First-principles data

Formula & Space group & Theory & Result \\
\hline
BiCaO$_2$I & I4mm & HSE & cell volume 215.8 Å³; number of formula units Z 2 \\
GaGe$_3$Si$_4$ & Pmm2 & r²SCAN & unit cell volume (8 atoms) 171.4 Å³; volume per atom 21.42 Å³ \\